DD-RSH-CAM predicts that sillimanite (Al2SiO5) [Pnma] has a calculated smallest vertical gap relative to the band gap Eg, both from DD-RSH-CAM of 0.13 eV.